Calculated properties

Ga2IrSc [Cmcm] | r²SCAN | energy above the hull (EAH) 27 meV/atom | atomization energy per atom 5.00 eV/atom | density of states at the Fermi level 0.55 per eV per atom | unrenormalised electronic heat capacity coefficient 5.12 mJ/(mol K²) | ρ 9.35 g cm⁻³ | ΔH_f (incl. SOC) -0.789 eV/atom
LaCo2GeP [I4mm] | PBEsol+DMFT | electronic specific-heat coefficient γ 36.550 mJ/(mol K²)
La2CuGa3 [Pmm2] | r²SCAN | energy above the hull (EAH) 29 meV/atom | atomization energy per atom 4.01 eV/atom | density of states at the Fermi level 0.81 per eV per atom | unrenormalised electronic heat capacity coefficient 11.40 mJ/(mol K²) | ρ 6.51 g cm⁻³
AlV2Se4 [Fd-3m] | r²SCAN | energy above the hull (EAH) 31 meV/atom | atomization energy per atom 4.29 eV/atom | density of states at the Fermi level 0.75 per eV per atom | unrenormalised electronic heat capacity coefficient 12.39 mJ/(mol K²) | ρ 4.95 g cm⁻³
USrBa2As4 [P2/m] | r2SCAN+rVV10 | energy above the hull (EAH) 112 meV/atom | atomization energy per atom 4.26 eV/atom | density of states at the Fermi level 0.26 per eV per atom | unrenormalised electronic heat capacity coefficient 4.96 mJ/(mol K²) | ρ 5.99 g cm⁻³ | ΔH_f (incl. SOC) -1.204 eV/atom
Ru2GdSiP [I4mm] | r²SCAN | energy above the hull (EAH) 0.0 meV/atom | atomization energy per atom 6.02 eV/atom | density of states at the Fermi level 0.32 per eV per atom | unrenormalised electronic heat capacity coefficient 3.80 mJ/(mol K²) | ρ 8.58 g cm⁻³
AlNb2TiC2 [P6_3/mmc] | PBEsol+DMFT | electronic specific-heat coefficient γ 4.080 mJ/(mol K²)
Ti2Ge3Si [Pmma] | r²SCAN | Cp at room temperature 139.8 J/(mol K) | mass-specific heat capacity at room temperature 0.409 J/(g K) | electronic contribution to the heat capacity 1.2 J/(mol K)